r²SCAN gives LaCu3Fe4O12 (space group Im-3) a density of 6.25 g cm⁻³, an energy relative to competing phases of -4 meV atom⁻¹, a cohesive energy per atom of 5.00 eV per atom and a density of states at the Fermi level of 0.16 per eV per atom.
r2SCAN with spin–orbit coupling predicts that holes in B2S2O9 (space group C2) has a maximum power factor divided by relaxation time at 300 K of 12 ×10¹⁰ W/(m K² s), a maximum power factor divided by relaxation time at 600 K of 17 ×10¹⁰ W/(m K² s) and a maximum power factor divided by relaxation time at 900 K of 16 ×10¹⁰ W/(m K² s).
HSE predicts that AgReO2F4 (space group P-421m) has a computed E_gap of 3.39 eV.
Meep, on r2SCAN gives PrPd4Sb2 (space group P42/mnm) an extinction ratio of the wire-grid polariser at a wavelength of 365 nm of 21.0 dB and an optical transmission through the wire-grid polarizer (WGP) at 365 nm of 64 %.
r²SCAN gives Ag3TeS3 (space group P21/m) an Ag 4d PDOS per atom integrated over occupied states of 9.8, an Ag 4d-band center vs. E_F (occupied states) of -4.02 eV, a Te 5s PDOS per atom integrated over occupied states of 1.9, a Te 5s-band center vs. E_F (occupied states) of -11.45 eV, a Te 5p PDOS per atom integrated over occupied states of 3.7 and a Te 5p-band center vs. E_F (occupied states) of -3.48 eV.
r²SCAN predicts that Pd3S8 (space group R-3) (remark: metallic, and in good metals electrons carry most of the heat) has a Wiedemann–Franz electronic thermal conductivity at 300 K of 17 W/mK, a Pugh's ratio B/G of 3.61, a longitudinal speed of sound of 4.67 km/s, a transverse sound velocity of 2.10 km/s, an average speed of sound of 2.37 km/s, a θ_Debye of 268 K and a minimum lattice thermal conductivity of 0.71 W/mK.
PET-OMAD-S (machine-learned potential) predicts that Ca3Zn2Ga (space group P4/mmm) has a lowest Γ-point phonon frequency excluding acoustic modes (imaginary reported as negative) of 84.19 cm^-1.
r2SCAN+rVV10 predicts that KLaNb6Cl18 (space group R3) has a magnitude of the La quadrupole coupling constant of 3.12 MHz and a highest NQR transition frequency for La of 0.668 MHz.
r2SCAN+rVV10 predicts that a-Si31.5Al8.4O29.5N30.7 (remark: a learned potential made the glass) has an average BEC of Al of 2.74 e, an average BEC of N of -2.24 e, an average BEC of O of -1.90 e and an average BEC of Si of 3.21 e.
r2SCAN with spin–orbit coupling gives Ni2Pd8Zn (space group C2/m) a spin-only magnetisation of 0.29 T.
r²SCAN predicts that Sr2Mn3Sb2O2 (space group I4/mmm) has a rigidity modulus of 40.7 GPa, a Young's modulus (Y) of 99.6 GPa, a Poisson ratio (ν) of 0.22, a density of 5.70 g cm⁻³, a B of 58.3 GPa and a universal anisotropy index A^U of 0.24.
r2SCAN+U gives Ba2CuCr2F14 (space group C2/c) a V/N of 14.3 Å^3/atom.
r²SCAN predicts that ScWN3 (space group R3c) has an enthalpy of formation of -1.10 eV per atom.
r2SCAN with spin–orbit coupling gives scandium(III) telluride (space group R-3) (remark: The undoped crystal's own electrons and holes change the coefficient by 10 μV/K or more up to 10¹⁸ per cm³ at 300 K, up to 10¹⁹ at 600 K and up to 10²⁰ at 900 K, and the second set's often at heavier doping and lower temperature too. Those values hang on the gap, and on giving electrons and holes the same relaxation time. r2SCAN usually makes a gap too narrow. HSE06 gives these bands a gap of 0.56 eV) an undoped a-axis Seebeck coefficient at 300 K of 153 uV/K, an undoped a-axis Seebeck coefficient at 600 K of 91 uV/K, an undoped a-axis Seebeck coefficient at 900 K of 82 uV/K, an intrinsic S_cc(300 K) of 336 uV/K, an intrinsic S_cc(600 K) of 205 uV/K and an intrinsic S_cc(900 K) of 156 uV/K.
PET-MAD-S 1.6 (machine-learned potential) predicts that Mg2ZnO3 (space group I4/mmm) (+2.4% uniaxial strain parallel to [110]) has a V/N of 9.5 Å^3/atom.
r2SCAN+SOC gives a neutral Al-on-Zn antisite (site 1 of 2) in Zr4Zn3Al (space group P4/mmm) (32-atom cell) a density of states within about 0.4 eV of the Fermi energy of 0.657 states/eV per atom.
HSE predicts that ZrCoNiSi2 (space group I-4m2) (+2% strain along the [001] axis, no transverse cell relaxation) has a lowest Γ-point phonon frequency excluding acoustic modes (imaginary reported as negative) of 161.6 cm^-1.
r²SCAN gives Zn3Al12Ge (space group P4/mmm) an interband ε_2 at 0.5 eV of 210, an interband ε_2 at 0.75 eV of 81, an interband ε_2 at 1 eV of 48, an interband ε_2 at 1.25 eV of 27, an interband ε_2 at 1.5 eV of 23 and an interband ε_2 at 2 eV of 33.
r²SCAN gives Ba3Zn11 (space group Immm) a spectral width of the hyperbolic regime of 0.00 eV and an average imaginary part of the interband relative permittivity (800–2500 nm) of 46.
HSE predicts that CsAgZnSe2 (space group Cmme) (at the lattice parameters of CsAuZnSe2) has a computed E_g^dir of 2.992 eV and a reciprocal of the direction-averaged inverse hole effective mass of 0.755 m₀.
r2SCAN+U+rVV10 gives Rb2TlMoCl6 (space group P21/m) a thallium electric field gradient (V_zz) of -5.65 ×10²¹ V/m², an EFG asymmetry parameter η at the Tl site of 0.54, a molybdenum electric field gradient (V_zz) of 0.30 ×10²¹ V/m², an EFG asymmetry parameter η at the Mo site of 0.98, a magnitude of the Mo quadrupole coupling constant of 0.158 MHz and a highest NQR transition frequency for Mo of 0.042 MHz.
GGA-PBEsol predicts that a (100) slab of Ba2TaS2Se2 (space group I4/mmm) (7.2-Å-thick slab) has a surface energy γ of 0.61 J m⁻².
r²SCAN gives TiZn2In (space group P4/mmm) a maximum ρλ over the transport axes of 16.1 ×10⁻¹⁶ Ω m².
r²SCAN gives Sc2Pd3Si2 (space group Pbam) an interband ε_2 at 3 eV of 14 and an interband ε_2 at 5 eV of 8.6.
r²SCAN gives Sr4Al6CrO16 (space group I-4m2) a hull distance of 8 meV atom⁻¹, a cohesive energy per atom of 6.02 eV per atom and a density of 3.23 g cm⁻³.
r2SCAN+rVV10 gives LiInSe2 (space group Pna21) (at 300 K) a median MFP of heat-carrying phonons of 94 nm, a median group speed of heat-conducting phonon modes of 1.5 km/s and a median relaxation time τ of the heat carriers of 55 ps.
HSE predicts that In3GaN2As2 (space group Amm2) has a density of states within about 0.4 eV of the Fermi energy of 0.098 states/eV per atom.
r2SCAN with spin–orbit coupling gives AuAsTe (space group Pca21) (remark: The undoped crystal's own electrons and holes change the coefficient by 10 μV/K or more up to 10¹⁸ per cm³ at 600 K and up to 10¹⁹ at 900 K, and the second set's often at heavier doping and lower temperature too. Those values, of which some even have their sign reversed, hang on the gap, and on giving electrons and holes the same relaxation time. r2SCAN usually makes a gap too narrow. HSE06 gives these bands a gap of 0.72 eV) a ratio of c-axis electrical conductivity to relaxation time at 300 K without doping of 0.00018 ×10¹⁸ per Ω m s, a ratio of c-axis electrical conductivity to relaxation time at 600 K without doping of 0.076 ×10¹⁸ per Ω m s and a ratio of c-axis electrical conductivity to relaxation time at 900 K without doping of 0.72 ×10¹⁸ per Ω m s.
r²SCAN predicts that LaRuZn (space group P-62m) has a R(450 nm) of 59 %, a R(550 nm) of 65 %, a R(633 nm) of 67 % and a R(650 nm) of 67 %.
r²SCAN gives Ga8O5(BO4)(BO3)3 (space group Cm) a phonon thermal conductivity κ_ph in the direction where it is highest, from the Boltzmann equation with r2SCAN at 300 K of 7.35 W/mK.
r2SCAN with spin–orbit coupling gives orthorhombic antiperovskite Ca3GeO (space group Pnma) (remark: The undoped crystal's own electrons and holes change the coefficient by 10 μV/K or more up to 10¹⁸ per cm³ at 600 K and up to 10¹⁹ at 900 K, and the second set's often at heavier doping and lower temperature too. Those values hang on the gap, and on giving electrons and holes the same relaxation time. r2SCAN usually makes a gap too narrow. HSE06 gives these bands a gap of 0.65 eV) a ratio of c-axis electrical conductivity to relaxation time at 300 K without doping of 0.00073 ×10¹⁸ per Ω m s, a ratio of c-axis electrical conductivity to relaxation time at 600 K without doping of 0.093 ×10¹⁸ per Ω m s and a ratio of c-axis electrical conductivity to relaxation time at 900 K without doping of 0.62 ×10¹⁸ per Ω m s.
r²SCAN gives TiMoN (space group P4/nmm) a L* value of 81, a CIELAB a* of -3, a CIE 1976 b* coordinate of 4 and a CIELAB chroma of 5.